DFT results

- tin ditelluride (SnTe2) (P-3m1), neutral antisite tin on the tellurium sublattice (Sn_Te), tellurium-rich, 27 atoms/cell: PET-MAD-S 1.6 (machine-learned potential) (remark: doubtful: it includes the strain energy of another functional's geometry) formation energy E_f 0.71 eV